Simulation summary

Formula & Symmetry & Theory & Result \\
\hline
C15b Ni₄MgY & - & r2SCAN meta-GGA & unit cell volume (24 atoms) 334.8 Å³ \\
HfNbCGa & P6₃mc & DFT (PBEsol) & unit cell volume 119.4 Å³; number of atoms in the cell 8 \\
GdCdGa & P63/mmc & SevenNet-l3i5 (machine-learned potential) & unit cell volume 138.5 Å³; number of formula units Z 2 \\
CdBrF & R-3m & r2SCAN+D4 & unit cell volume (hexagonal axes) 378.2 Å³; number of formula units Z 6 \\
SnBi₂Zr₃ & Cmcm & r2SCAN meta-GGA & unit cell volume 600.3 Å³; number of formula units Z 4; volume per atom 25.01 Å³ \\
Ga₂In₃AsSb₄ & R3m & r2SCAN meta-GGA & unit cell volume (hexagonal axes) 939.0 Å³; number of formula units Z 3 \\
FeCu3 & I4/mmm & HSE03 & unit cell volume 100.1 Å³; number of formula units Z 2 \\
CaSrO₂ & Pnma & rigid-ion Morse (force field) & unit cell volume 254.8 Å³; number of formula units Z 4; volume per atom 15.93 Å³ \\